Calculated properties

TiAl5TaFe2 (Cm) / PET-OMat-S (machine-learned potential) (remark: without LO-TO splitting) / highest optical phonon frequency at Γ: 372 1/cm
FeRhIrAl (F-43m) / r²SCAN / E_form: -0.68 eV atom⁻¹
baddeleyite-type hafnium oxide, tin–vacancy defect pair (Sn(Hf)–V(O)) / r²SCAN / lowest energy found at a separation of 3.57 Å relative to the nearest-neighbor pair (charge state +2): 0.42 eV / lowest energy found at a separation of 3.73 Å relative to the nearest-neighbor pair (charge state +2): 0.37 eV / lowest energy found at a separation of 3.92 Å relative to the nearest-neighbor pair (charge state +2): 0.34 eV / lowest energy found at a separation of 4.28 Å relative to the nearest-neighbor pair (charge state +2): 0.31 eV / lowest energy found at a separation of 4.52 Å relative to the nearest-neighbor pair (charge state +2): 0.35 eV / lowest energy found at a separation of 4.77 Å relative to the nearest-neighbor pair (charge state +2): 0.35 eV
CaTi(SO4)3 (R3c) / HSE / clamped-ion dielectric permittivity ε(∞): 2.74 / refractive index n: 1.66 / refractive index anisotropy (Δn): 0.007 / sub-gap reflectivity R: 0.061 / αel: 21.8 Å³ per formula unit